We ran HSE06 on a Li-on-Mg substitution (Li(Mg)) in Mg3ZnO4 in P-43m (remark: further charges may be stable) and found that its transition level above valence band (+1/0) is 0.71 eV, its transition level below conduction band (+1/0) is 3.74 eV, its transition level above valence band (0/-1) is 1.13 eV and its transition level below conduction band (0/-1) is 3.32 eV.
When a N-on-O substitution (N(O)) in AgMoO2(PO4) in P21/c (4e site (0.04, 0.16, 0.76)) is calculated with HSE06, the transition level above valence band (0/-1) is 1.21 eV and the transition level below conduction band (0/-1) is 2.15 eV.